According to r²SCAN, orthorhombic Ga2 Rh2 Sr1 [Fddd, no. 70] has a localized surface plasmon resonance quality factor −ε_1/ε_2 at 633 nm of 0.13, a percentage of solar radiation absorbed by an opaque slab of 46 %, a visible light transmittance of a 10 nm film of 29 %, a hyperbolic window width of 0.00 eV and an avg. Im ε_inter for λ from 800 to 2500 nm of 38.